Computed values

rigid-ion Morse (force field) predicts that cubic ordered Mg$_{0.25}$Zn$_{0.75}$O in P-43m has a unit-cell volume (8 atoms) of 94.15 Å³ and a volume per atom of 11.77 Å³.

r²SCAN predicts that hexagonal GdPt$_2$In in P6$_3$/mmc has a conventional cell volume (Z = 2) of 163.9 Å³ and a volume per atom of 20.49 Å³.

RPBE gives tetragonal AlGaAs$_2$ in P4/mmm a volume of the conventional unit cell of 78.24 Å³ and a number of formula units Z of 1.

r²SCAN gives cubic GeTiO$_4$ in F-43m a volume of the unit cell of 550.7 Å³ and a number of formula units Z of 4.

r²SCAN predicts that tetragonal Ce$_3$Ni$_2$Si$_2$N$_3$ in I4/mmm has a unit cell volume (Z = 2) of 298.6 Å³ and a volume per atom of 14.93 Å³.

rev-vdW-DF2 predicts that FeSe in P4/nmm (remark: doubtful) has a volume of the conventional unit cell of 72.61 Å³ and a number of atoms in the cell of 4.

r²SCAN gives monoclinic Ba$_2$AsF$_7$ in C2/c a unit cell volume (Z = 4) of 672.8 Å³.

r2SCAN+D4 gives triclinic Si$_3$H$_7$O$_2$(OH) in P1 a cell volume V (Z = 1) of 168.0 Å³ and a volume per atom of 12.00 Å³.